DFT results

Q: What does r²SCAN give for AlAgMg₅ (C2/c, no. 15)?
A: The energy above hull (E_hull) is 70 meV atom⁻¹, the energy of cohesion is 2.16 eV per atom, the density of states at the Fermi energy is 0.37 per eV per atom, the bare Sommerfeld coefficient is 6.09 mJ/(mol K²) and the mass density is 2.94 g/cm³.

Q: What does r²SCAN give for ZrNi2Pd (P4/mmm)?
A: The energy above hull (E_hull) is 74 meV atom⁻¹, the energy of cohesion is 5.28 eV per atom, the density of states at the Fermi energy is 0.36 per eV per atom, the bare Sommerfeld coefficient is 3.36 mJ/(mol K²) and the mass density is 9.38 g/cm³.

Q: What does a learned potential, harmonic, on a structure that the potential relaxed and DFT didn't give for titanium orthosilicate (TiSiO4) (Cmcm, no. 63)?
A: The edge ratio ν_high/ν_low of the lowest-lying vibrational band gap predicted by an ML potential (1 for a gapless spectrum) is 1.12, the E_ZP (ML potential) is 90.9 meV atom⁻¹ and the vibrational contribution to the entropy at T = 298 K (ML potential) is 82.2 J/(mol K).

Q: What does r²SCAN give for Ga₂AuPd₈ (C2/m, no. 12)?
A: The energy above hull (E_hull) is 8 meV atom⁻¹, the energy of cohesion is 4.19 eV per atom, the density of states at the Fermi energy is 0.46 per eV per atom, the bare Sommerfeld coefficient is 11.8 mJ/(mol K²), the mass density is 11.95 g/cm³ and the formation energy with SOC is -0.384 eV per atom.

Q: What does r2SCAN+rVV10 give for YLa₄S₄ (I4/m, no. 87)?
A: The energy above hull (E_hull) is 81 meV atom⁻¹, the energy of cohesion is 5.84 eV per atom, the density of states at the Fermi energy is 0.69 per eV per atom, the bare Sommerfeld coefficient is 14.58 mJ/(mol K²) and the mass density is 5.35 g/cm³.

Q: What does r2SCAN+U give for Fe₄MnZnO₈ (F-43m, no. 216)?
A: The constant-volume heat capacity at 50 K is 28 J/(mol K), the constant-volume heat capacity at 100 K is 98 J/(mol K), the constant-volume heat capacity at 200 K is 213 J/(mol K), the constant-volume heat capacity at 298 K is 272 J/(mol K), the constant-volume heat capacity at 600 K is 326 J/(mol K) and the constant-volume heat capacity at 1000 K is 340 J/(mol K).

Task: estimate the r²SCAN result for AgHf₄N₂ (Cmcm, no. 63).
Answer: energy above hull (E_hull) 60 meV atom⁻¹, energy of cohesion 6.53 eV per atom, density of states at the Fermi energy 0.31 per eV per atom, bare Sommerfeld coefficient 5.18 mJ/(mol K²), mass density 13.1 g/cm³ and formation energy with SOC -1.119 eV per atom

Task: estimate the r2SCAN+rVV10 result for SnKAs (P6₃mc, no. 186).
Answer: constant-volume heat capacity at 50 K 33.0 J/(mol K), constant-volume heat capacity at 100 K 56.7 J/(mol K), constant-volume heat capacity at 200 K 69.3 J/(mol K), constant-volume heat capacity at 298 K 72.3 J/(mol K), constant-volume heat capacity at 600 K 74.1 J/(mol K) and constant-volume heat capacity at 1000 K 74.7 J/(mol K)

Task: estimate the harmonic phonons (r2SCAN+U, with PBEsol+U's Born charges) result for Fe2O3 (I41/amd) (element: Fe).
Answer: upper limit over lower limit of the lowest-frequency gap in the r2SCAN+U phonon spectrum (set to 1 without a gap) 1.08, E_ZPE (r²SCAN+U) 68.1 meV atom⁻¹, phonon entropy at 298 K calculated with r²SCAN+U 89.0 J/(mol K), r2SCAN+U harmonic constant-volume heat capacity at 298 K 94.5 J/(mol K), phonon band centre of Fe (r2SCAN with a Hubbard U correction) 256 cm-1 and mean force constant of the iron sublattice at the r²SCAN+U level 279 N/m
Experimentally, Fe2O3 (haematite, R-3c) has a heat capacity of 103.85 J/(mol K) (298 K). Experimentally, Fe2O3 (hematite, R-3c) has a standard entropy of 90 J/(mol K) (298 K).

Task: estimate the r²SCAN result for Au₃Ni (I4/mmm, no. 139).
Answer: energy above hull (E_hull) 99 meV atom⁻¹, energy of cohesion 3.63 eV per atom, density of states at the Fermi energy 0.59 per eV per atom, bare Sommerfeld coefficient 5.60 mJ/(mol K²), mass density 17.03 g/cm³ and formation energy with SOC 0.080 eV per atom

Q: What does PBEsol+DMFT give for NbCo2Pb (Fm-3m) (on the lattice of NbCo2Sn)?
A: The γ is 27.484 mJ/(mol K²).

Q: What does PBEsol+DMFT give for the (100) surface of CuBiO3 (Pnma) (6.6 Å film)?
A: The γ is 12.185 mJ/(mol K²).

Task: estimate the r²SCAN result for CuNiBa₂P₂ (P-6m2, no. 187).
Answer: energy above hull (E_hull) 86 meV atom⁻¹, energy of cohesion 4.10 eV per atom, density of states at the Fermi energy 0.33 per eV per atom, bare Sommerfeld coefficient 4.62 mJ/(mol K²) and mass density 5.60 g/cm³

Task: estimate the r²SCAN result for Al₂Ni₇La₃ (R-3m, no. 166).
Answer: energy above hull (E_hull) 35 meV atom⁻¹, energy of cohesion 4.69 eV per atom, density of states at the Fermi energy 0.54 per eV per atom, bare Sommerfeld coefficient 15.2 mJ/(mol K²) and mass density 7.63 g/cm³

Q: What does r²SCAN give for Zn₅Er (P6₃/mmc, no. 194)?
A: The energy above hull (E_hull) is 12 meV atom⁻¹, the density of states at the Fermi energy is 0.25 per eV per atom, the bare Sommerfeld coefficient is 3.48 mJ/(mol K²) and the mass density is 8.36 g/cm³.

Q: What does r2SCAN+U give for LiMnF₄·H₂O (Pnma, no. 62)?
A: The phonon entropy at 50 K is 9.9 J/(mol K), the phonon entropy at 100 K is 41.4 J/(mol K), the phonon entropy at 200 K is 112.5 J/(mol K), the phonon entropy at 298 K is 171.0 J/(mol K), the phonon entropy at 600 K is 295.2 J/(mol K) and the phonon entropy at 1000 K is 396.0 J/(mol K).